Calculated properties

Cs8HfMo6O24 [C2/m] / r²SCAN / average Cs Bader charge 0.90 e / average Hf Bader charge 2.79 e / average Mo Bader charge 2.68 e / average O Bader charge -1.09 e
Zr5Mn4Pt [P4/mmm] / r²SCAN / average Zr Bader charge 1.07 e / average Mn Bader charge -0.90 e / average Pt Bader charge -1.78 e
AgPdO(AsO4) [C2/c] / r²SCAN / average Ag Bader charge 0.86 e / average Pd Bader charge 1.53 e / average As Bader charge 2.75 e / average O Bader charge -1.03 e
UAsP [P4/nmm] / r²SCAN / average U Bader charge 1.73 e / average As Bader charge -0.49 e / average P Bader charge -1.24 e
La2Ag2In3 [C2/m] / r²SCAN / average La Bader charge 1.36 e / average Ag Bader charge -0.82 e / average In Bader charge -0.36 e
ScTiGa6 [P4/mmm] / r²SCAN / average Sc Bader charge 1.38 e / average Ti Bader charge 1.20 e / average Ga Bader charge -0.43 e
Zr6IrZn [R-3] / r²SCAN / average Zr Bader charge 0.70 e / average Ir Bader charge -2.80 e / average Zn Bader charge -1.40 e
La3CO2 [P-3m1] / r²SCAN / average La Bader charge 1.65 e / average C Bader charge -2.04 e / average O Bader charge -1.45 e